When the P42/mnm tin dioxide (100)/P3121 gallium phosphate (0001) interface, fit 2 is calculated with r2SCAN+rVV10, the minimum atom–atom distance between film and substrate is 1.79 Å.